Simulation summary

Compound  Space group  System  Theory  Remark  Result
hafnia  -  B interstitial migration, monoclinic, +3 charge state  RPA+ on HSE06's orbitals  this method missed its lab check  migration barrier along [0 0 1] 0.56 eV
Ba5Sb3F  I4/mcm  migration of the Ba vacancy, ion charge: 2, path: the easiest  HSE06 on a learned potential's paths  -  diffusion barrier 0.70 eV
zirconium orthosilicate  I41/amd  Cu interstitial migration, zircon-type, +2 charge state, unpaired electrons: 1  r2SCAN  -  migration barrier along [0 0 1] 0.31 eV; upper bound to the energy barrier for migration in three dimensions 2.31 eV
LiTaO3  R3c  Ag migration by the interstitial mechanism, rhombohedral, charge +2, unpaired electrons: 1  HSE06  -  ΔE_m for migration in the (0 0 1) plane 1.61 eV
ZnTe  F-43m  Ru migration by the interstitial mechanism, zinc-blende, charge 0, unpaired electrons: 2  r2SCAN  The search reached its limit of time before it had tried every likely hop, so a lower path is likelier than usual  E_m (3D) 0.79 eV
Al2O3  -  O migration by the vacancy mechanism, θ-phase, charge +2  CCSD(T) embedded in RPA+  not checked against measurements  migration energy for a next-nearest-neighbour jump of 2.57 Å 2.05 eV
gallium(III) nitride  -  Sn interstitial migration, wurtzite, +4 charge state  RPA+ on HSE06's orbitals  In r2SCAN a form with the displaced host atom further from the guest, or the host further rearranged, lies up to 0.5 eV below the lowest compact form; this method missed its lab check  ΔE_m for migration in the (0 0 1) plane 2.10 eV
stannous oxide  -  Fe interstitial migration, tetragonal, +1 charge state, unpaired electrons: 3  CCSD(T) embedded in RPA+  The program warned of embedding_open_shell_cut; this method missed its lab check  ΔE_m for migration in the (0 0 1) plane 0.48 eV
gallium(III) phosphide  -  Au interstitial migration, zinc-blende, -1 charge state  HSE06  -  E_m (3D) 1.21 eV
boron arsenide  -  Au interstitial migration, zinc-blende, -1 charge state  RPA+ on r2SCAN's orbitals  r2SCAN's own value at that k-point differs by 0.42 eV from that with the cell's usual sampling, so the defect's levels disperse or its state differs; this method missed its lab check  ΔE_m for migration in the (1 1 -1) plane 1.67 eV
lanthana  -  V(La)-mediated Mg(La) diffusion, hexagonal, -4 charge state  CCSD(T) embedded in RPA+  The guest and the vacancy have formal charges of one sign, so they may repel, and be kept together only by the definition; In earlier runs, with structures that HSE06 relaxed itself, its barrier was 1.38 eV, so r2SCAN's may not suit this or the later methods; this method missed its lab check  ΔE_m for migration in the (0 0 1) plane 1.57 eV